{"compound": "amorphous Ge32Ga9Se59", "method": "r2SCAN+D3", "remark": "a learned potential made the glass", "energy of formation per atom [eV/atom]": -0.265}
{"compound": "Si0.83Ta0.17OxNy glass (N/(N+O) = 0.12)", "method": "DFT (r2SCAN)", "remark": "a learned potential made the glass", "energy of formation per atom [eV/atom]": -2.618}
{"compound": "amorphous Mg46Si44Ti10 oxide", "method": "DFT (r2SCAN)", "remark": "a learned potential made the glass", "energy of formation per atom [eV/atom]": -2.954}
{"compound": "As51S40Sb9 glass", "method": "r2SCAN+D3", "remark": "a learned potential made the glass", "energy of formation per atom [eV/atom]": -0.023}
{"compound": "Ge26Se67Si7 glass", "method": "r2SCAN+D3", "remark": "a learned potential made the glass", "energy of formation per atom [eV/atom]": -0.226}
{"compound": "Si0.69Al0.31OxNy glass (N/(N+O) = 0.24)", "method": "DFT (r2SCAN)", "remark": "a learned potential made the glass", "energy of formation per atom [eV/atom]": -2.440}
{"compound": "Si0.43Y0.3Al0.27OxNy glass (N/(N+O) = 0.4)", "method": "DFT (r2SCAN)", "remark": "a learned potential made the glass", "energy of formation per atom [eV/atom]": -2.452}
{"compound": "amorphous Si44Ta40La16 oxynitride with 9% N", "method": "DFT (r2SCAN)", "remark": "a learned potential made the glass", "energy of formation per atom [eV/atom]": -2.852}